- Rh4SnAs3 (Imm2): r2SCAN real relative permittivity (n² − k²) at 633 nm 4.9, ε″(633 nm) 19
- La3RhPt2In3 (No. 189): r2SCAN real relative permittivity (n² − k²) at 633 nm -1.2, ε″(633 nm) 18
- Sc4PdGa3 (P4/mmm): r2SCAN real relative permittivity (n² − k²) at 633 nm -1.1, ε″(633 nm) 22
- MnFe2CuN (No. 123): r2SCAN real relative permittivity (n² − k²) at 633 nm 4.0, ε″(633 nm) 19
- La3Au2Al7 (No. 166): r2SCAN real relative permittivity (n² − k²) at 633 nm -3.0, ε″(633 nm) 31
- Mg2Ag7In2 (No. 44): r2SCAN real relative permittivity (n² − k²) at 633 nm -19, ε″(633 nm) 17
- ordered MgTa0.5Nb0.5N2 (No. 10): r2SCAN real relative permittivity (n² − k²) at 633 nm 1.3, ε″(633 nm) 0.76
- Sc6Cu5Zn (No. 65): r2SCAN real relative permittivity (n² − k²) at 633 nm -1.9, ε″(633 nm) 7.8
- MgRu5Si4 (No. 123): r2SCAN real relative permittivity (n² − k²) at 633 nm 2.7, ε″(633 nm) 9.3
- VRh6Al (No. 123): r2SCAN real relative permittivity (n² − k²) at 633 nm -22, ε″(633 nm) 47
- AgPaS3 (No. 26): r2SCAN real relative permittivity (n² − k²) at 633 nm 6.5, ε″(633 nm) 11
- gamma′-Fe4N: r2SCAN real relative permittivity (n² − k²) at 633 nm 2.0, ε″(633 nm) 19
- Ru2PtGa3 (No. 65): r2SCAN real relative permittivity (n² − k²) at 633 nm 4.5, ε″(633 nm) 18
- Mg2CuIn8 (No. 123): r2SCAN real relative permittivity (n² − k²) at 633 nm -39, ε″(633 nm) 20
- TiCoPt2 (No. 123): r2SCAN real relative permittivity (n² − k²) at 633 nm 6.4, ε″(633 nm) 42
- TiSnSe4 (No. 12): r2SCAN+rVV10 real relative permittivity (n² − k²) at 633 nm 4.4, ε″(633 nm) 9.5